Computed values

We ran r2SCAN+rVV10 on rhombohedral S$_{8}$Sb$_{3}$Ta (R-3m) and found that its EFG tensor eigenvalue V$_{zz}$ for Ta is 5.90 ×10²¹ V/m², its EFG asymmetry parameter η at the Ta site is 0.00, its Ta NQCC (absolute value) is 452 MHz, its Ta NQR frequency ν$_{NQR}$ (highest line) is 96.9 MHz, its EFG tensor eigenvalue V$_{zz}$ for Sb is -3.25 ×10²¹ V/m² and its EFG asymmetry parameter η at the Sb site is 0.48.
When monoclinic C$_{3}$H$_{6}$N$_{10}$O$_{2}$ (Pc) is calculated with r2SCAN+rVV10, the C 2p PDOS per atom integrated over occupied states is 2.2, the C 2p-band center vs. VBM (occupied states) is -5.91 eV, the H 1s PDOS per atom integrated over occupied states is 0.5, the H 1s-band center vs. VBM (occupied states) is -7.33 eV, the O 2p PDOS per atom integrated over occupied states is 4.4 and the O 2p-band center vs. VBM (occupied states) is -3.44 eV.
We ran r2SCAN+rVV10 on monolayer WSTe stacked on monolayer WS$_{2}$ and found that its areal binding energy is 18.5 meV/Å², its d$_{interlayer}$ is 3.68 Å and its interface dipole (ID) is -0.109 eV.
When hexagonal PPt$_{2}$Te$_{2}$ (P6$_{3}$/mmc) is calculated with r2SCAN+rVV10, the reflectance (λ = 450 nm) is 56 %, the reflectance (λ = 550 nm) is 58 %, the reflectance (λ = 633 nm) is 59 % and the reflectance (λ = 650 nm) is 59 %.
We ran r2SCAN+U+rVV10 on monoclinic Cl$_{6}$Mn$_{2}$V (C2/m) and found that its EFG tensor eigenvalue V$_{zz}$ for Mn is 0.75 ×10²¹ V/m², its EFG asymmetry parameter η at the Mn site is 0.09, its Mn NQCC (absolute value) is 6.00 MHz, its Mn NQR frequency ν$_{NQR}$ (highest line) is 1.80 MHz, its EFG tensor eigenvalue V$_{zz}$ for V is 0.41 ×10²¹ V/m² and its EFG asymmetry parameter η at the V site is 0.06.
We ran r2SCAN on tetragonal Se$_{4}$SnY$_{5}$ (I4/m) and found that its lattice constant a is 9.286 Å, its length of lattice vector c is 5.863 Å, its theoretical density is 5.775 g/cm³, its mean distance to the closest neighbouring atom is 2.914 Å and its shortest interatomic distance d$_{min}$ is 2.910 Å.
When CaCrP2O7 (P-1) is calculated with r2SCAN+U, the P a-axis RMS displacement at 298 K is 0.072 Å, the P rms displacement from equilibrium along b, ⟨u_b²⟩^(1/2), at 298 K is 0.065 Å, the root mean square atomic displacement (P, ∥ c, 298 K) is 0.090 Å, the O a-axis RMS displacement at 298 K is 0.094 Å, the O rms displacement from equilibrium along b, ⟨u_b²⟩^(1/2), at 298 K is 0.088 Å and the root mean square atomic displacement (O, ∥ c, 298 K) is 0.118 Å.
We ran r2SCAN+rVV10 shifted to the HSE06 gap on C5H6ClN3O2 (P-1) and found that its energy at which direct absorption first reaches 1 per micrometre is 3.24 eV, its calculated absorption onset relative to the band gap is 0.06 eV, its energy at which direct absorption first reaches 10 per micrometre is 3.41 eV, its α$_{dir}$(589 nm) is 0.00 per μm and its photovoltaic efficiency limit of a 0.5 μm film from direct optical transitions is 2.6 %.
We ran r2SCAN+rVV10 on monoclinic BiK$_{2}$S$_{4}$Sb (P2/m) and found that its formation enthalpy is -0.88 eV atom⁻¹.
We ran r2SCAN on trigonal Ba$_{3}$BiO$_{9}$Pu$_{2}$ (P-3m1) and found that its m$_{e}$* (∥ ab) is 18 mₑ.
We ran r2SCAN+rVV10 on cubic CoNiSc$_{2}$ (Fm-3m) and found that its B$_{0}$ is 109 GPa.
When a (101)-oriented surface of tetragonal InOSc$_{2}$Y (P4/mmm) (terminated by YSc over ScInO) is calculated with r2SCAN, the WF is 2.91 eV.
When monoclinic Ag$_{3}$As$_{2}$InO$_{8}$ (C2/m) is calculated with r2SCAN, the EFG tensor eigenvalue V$_{zz}$ for In is 5.60 ×10²¹ V/m², the EFG asymmetry parameter η at the In site is 0.16, the In NQCC (absolute value) is 104 MHz, the In NQR frequency ν$_{NQR}$ (highest line) is 17.4 MHz, the EFG tensor eigenvalue V$_{zz}$ for As is 2.37 ×10²¹ V/m² and the EFG asymmetry parameter η at the As site is 0.85.
We ran r2SCAN on tetragonal GaMgPt$_{2}$ (P4/mmm) (remark: without LO-TO splitting) and found that its maximum zone-center phonon frequency (no LO-TO splitting) is 300 cm⁻¹.
When monoclinic BiCdSb (C2/m) is calculated with r2SCAN+rVV10, the abs. cross section per particle volume (small sphere in water, 400–700 nm) is 10 μm²/μm³ and the abs. cross section per particle volume (small sphere in water, 700–1350 nm) is 1.7 μm²/μm³.
We ran r2SCAN+U on trigonal NpO$_{6}$SrZr (P-31c) and found that its neptunium site moment is 1.05 Bohr magnetons and its oxygen site moment is -0.05 Bohr magnetons.
We ran r2SCAN+rVV10 on R-3m MgCN2(01-12) on Pnma SrCaSn(100) and found that its work of separation is 0.636 J/m2, its minimum interfacial distance is 2.54 Å and its dipole-induced potential shift at the interface is 0.0189 eV.
When hole transport in monoclinic F$_{4}$GaH$_{7}$N$_{2}$ (C2/m) is calculated with r2SCAN + spin-orbit coupling, the peak τ-scaled power factor σS²/τ at room temperature is 16 ×10¹⁰ W/(m K² s), the peak τ-scaled power factor σS²/τ at 600 K is 20 ×10¹⁰ W/(m K² s) and the peak τ-scaled power factor σS²/τ at 900 K is 21 ×10¹⁰ W/(m K² s).
When monoclinic CrO$_{6}$SbZn$_{2}$ (P2$_{1}$/m) is calculated with r2SCAN+U, the net magnetization is 0.30 Bohr magnetons per atom.
When the Ta$_{4}$AlC$_{3}$(0001)/La$_{2}$SiO$_{5}$(010) interface is calculated with r2SCAN+rVV10, the minimum interfacial distance is 1.80 Å and the dipole-induced potential shift at the interface is 1.56 eV.
We ran r2SCAN with HSE06 band edges on Ca at the Na position (CaNa) in O3-NaO$_{2}$Rh (in the growth regime where the defect forms most readily) (remark: further charges may be stable) and found that its E$_{f}$(q = 0, E$_{F}$ = E$_{VBM}$) is 1.78 eV.
When Tb2Al (Pnma) is calculated with r2SCAN, the V/N is 26.6 Å³/atom.
We ran r2SCAN+rVV10 shifted to the HSE06 gap on rhombohedral HfHgSe$_{2}$ (R3m) and found that its calculated absorption onset relative to the band gap is 0.26 eV, its energy at which direct absorption first reaches 10 per micrometre is 2.01 eV, its α$_{dir}$(589 nm) is 18 per μm and its photovoltaic efficiency limit of a 0.5 μm film from direct optical transitions is 20.5 %.
When Sr2Ta5O9 (P4/mmm) is calculated with r2SCAN, the minimum plasma frequency over polarization directions is 1.10 eV, the ratio of the two largest principal plasma energies (smaller/larger) is 1, the integrated solar absorptance A$_{sol}$ of an optically flat surface is 63 %, the luminous transmittance in daylight (10 nm film) is 57 %, the plasmonic FOM (−Re ε/Im ε) at 633 nm is 0.00 and the reflectance at 633 nm is 34 %.